Computed values

r2SCAN+rVV10 run on Rb2GeF6 (P-3m1) finished: conventional cell volume = 135.7 Å³, number of atoms in the cell = 9
PET-MAD-S 1.6 (machine-learned potential) run on Al2InN3 (P-3m1) finished: conventional cell volume = 58.03 Å³, number of atoms in the cell = 6
HSE run on Al2GaIr6Zn3 (Cmmm) finished: conventional cell volume (Z = 2) = 323.7 Å³
r2SCAN+U run on LiNiO2 (C2/m) finished: conventional cell volume = 262.7 Å³, number of atoms in the cell = 32